Task: estimate the DFT-r2SCAN result for zinc telluride (ZnTe) in No. 62 (pressure: 2 GPa).
Answer: lattice constant a 8.738 Å, lattice parameter b 4.220 Å, unit-cell parameter c 6.006 Å, crystallographic density Dx 5.788 g/cm^3, ⟨dNN⟩ 2.579 Å and shortest Te nearest-neighbour distance 2.579 Å
Measurements on ZnTe (zincblende, F-43m) at ambient pressure find a density of 5.72 g/cm³ (300 K).

Q: What does r2SCAN+U give for CrO7P2 in No. 4?
A: The average electron effective mass is 4.70 mₑ.

Task: estimate the r2SCAN with HSE06 band edges result for N on S's site in Cu2Ga2SeS3 in C2 (site 2b at 0 0.24 0.5, in the growth that favours it most) (remark: further charges may be stable).
Answer: formation energy with the Fermi level at midgap 1.64 eV

Q: What does r2SCAN+rVV10 give for Y2O3-ZrO2-HfO2 glass (32.5 mol% Y2O3 and 27.8 mol% HfO2, balance ZrO2) (remark: a learned potential made the glass)?
A: The vibrational specific heat (harmonic, T = 500 K) is 0.457 J/g·K and the vibrational specific heat (harmonic, T = 600 K) is 0.470 J/g·K.

Task: estimate the DFT (LDA) result for Al2Br5IK2 in No. 1 (at the lattice parameters of K2In2IBr5).
Answer: computed VBM–CBM gap 1.48 eV

Task: estimate the r2SCAN + spin-orbit coupling result for CsGa2O16P5 in No. 7.
Answer: spin-splitting energy ΔE (VB) 0.00 meV and conduction band spin-splitting energy 0.00 meV

Task: estimate the DFT-r2SCAN result for O6SYb2 in No. 15.
Answer: computed Eg^dir 0.43 eV and bandgap calculated with spin–orbit coupling (SOC) 0.39 eV

Task: estimate the r2SCAN with HSE06 band edges result for Mg on La's site in LaZnSbO in P4/nmm (in the growth that favours it most).
Answer: defect formation energy at the valence band maximum (q = 0) 1.49 eV and defect formation energy at the valence band maximum (q = -1) 1.50 eV

Task: estimate the DFT-r2SCAN result for Ag2Au3Zn3 in No. 71.
Answer: electric field gradient (EFG) Vzz at silver nuclei -1.04 ×10²¹ V/m² and asymmetry parameter η of the Ag EFG tensor 0.09

Q: What does r2SCAN+rVV10 give for a lead substitutional on aluminum in strontium aluminum niobate (Sr2AlNbO6) in No. 225 (1/4 substitution) (remark: doubtful)?
A: The net spin magnetization integrated over the cell is 0.407 μB and the largest on-site spin moment is 0.082 μB.

Q: What does DFT-r2SCAN give for CoNiZr2 in No. 2?
A: The electric field gradient (EFG) Vzz at cobalt nuclei is 4.14 ×10²¹ V/m², the asymmetry parameter η of the Co EFG tensor is 0.32, the abs(CQ) for Co is 42.0 MHz, the highest-frequency Co NQR line is 8.91 MHz, the electric field gradient (EFG) Vzz at nickel nuclei is 3.47 ×10²¹ V/m² and the asymmetry parameter η of the Ni EFG tensor is 0.37.

Task: estimate the r2SCAN shifted to the HSE06 gap result for In6O12RaSr2 in No. 174.
Answer: index of refraction at 589 nm for light polarized perpendicular to the c-axis 2.03 and refractive index n in the crystallographic c direction at λ = 589 nm 2.07

Q: What does r2SCAN + spin-orbit coupling give for p-type conduction in N3Sr2W in No. 2 (remark: The undoped crystal's own electrons and holes change the coefficient by 10 μV/K or more up to 10¹⁹ per cm³ at 900 K, and the second set's often at heavier doping and lower temperature too. Those values, of which some even have their sign reversed, hang on the gap, and on giving electrons and holes the same relaxation time. r2SCAN usually makes a gap too narrow. HSE06 gives these bands a gap of 1.71 eV)?
A: The thermopower at 600 K for a doping level of 1e+18 cm⁻³ is 769 μV K⁻¹, the thermopower at 600 K for a doping level of 1e+19 cm⁻³ is 571 μV K⁻¹, the thermopower at 600 K for a doping level of 1e+20 cm⁻³ is 372 μV K⁻¹ and the thermopower at 600 K for a doping level of 1e+21 cm⁻³ is 170 μV K⁻¹.

Q: What does DFT-r2SCAN give for Ga4Pt2Ti3 in No. 12?
A: The d ln M/d ln V is 4.33 and the bulk modulus B is 144 GPa.

Task: estimate the r2SCAN+rVV10 result for As3Ba8BiI4 in No. 166.
Answer: formation energy -1.70 eV atom⁻¹

Q: What does r2SCAN+D3(BJ)-ATM give for AuRbS2Se in No. 15?
A: The ε∞ (isotropic average) is 5.043 and the polarization-averaged long-wavelength refractive index is 2.246.

Q: What does r2SCAN+rVV10 give for LaY5Te6 in C2/m?
A: The real dielectric function ε1(633 nm) is -1.9 and the optical dielectric constant (imaginary part, 633 nm) is 3.3.

Q: What does r2SCAN+rVV10 shifted to the HSE06 gap give for Cl6KLaLi2 in No. 146?
A: The photon energy hν at the 1 per micron onset of direct absorption is 6.41 eV, the computed blueshift of the absorption onset from the bandgap is 0.05 eV, the photon energy hν at the 10 per micron onset of direct absorption is 6.49 eV, the direct optical absorption coefficient α at λ = 589 nm is 0.00 per μm and the ideal solar cell efficiency η (thickness L = 0.5 μm, direct absorption) is 0.0 %.

Task: estimate the DFT-HSE06 result for Ba2LuCmO6 in Fm-3m.
Answer: computed VBM–CBM gap 0.00 eV

Q: What does DFT-PBEsol give for Al7Ru9 in No. 221?
A: The net magnetization is 0.00 Bohr magnetons per atom.

Task: estimate the DFT-r2SCAN result for Ga2GeSe in No. 122 (pressure: 8 GPa).
Answer: lowest zone-center optical phonon frequency (negative if imaginary) 56.94 cm^-1

Q: What does DFT-HSE06 give for platinum interstitial migration in alumina (Al2O3) in No. 12 (θ-phase, q=+2)?
A: The E_mig along [0 1 0] is 1.12 eV.

Task: estimate the DFT-r2SCAN result for BiLu2O2 in No. 139.
Answer: ħω_p (intraband, unscreened) 4.92 eV, lowest bare plasma energy over all polarisations 0.29 eV, energy of the lowest-lying plasmon 2.34 eV, optical transparency window width ΔE above the plasmon 0.52 eV and solar absorptance αs (opaque) 45 %

Q: What does DFT-r2SCAN give for Y6Al2Sb in Immm?
A: The largest magnetic moment from the spin density integrated over an atomic sphere is 0.25 μB.